C26H30Cl2F2N4O2Pd (space group P-1); r²SCAN+rVV10; C44 12.0 GPa; C55 4.0 GPa; C66 5.7 GPa; C14 0.4 GPa; C15 2.0 GPa; C16 -1.9 GPa
SmHCl2 (space group R3m); r²SCAN+rVV10 (remark: 4f levels left out); energy above the convex hull 0.0 meV atom⁻¹; density 4.48 g cm⁻³